With PBEsol, we obtain for CaSrBa2 (R3m, rhombohedral) a unit cell volume (hexagonal axes, 12 atoms) of 619.6 Å³ and a volume per atom of 51.63 Å³.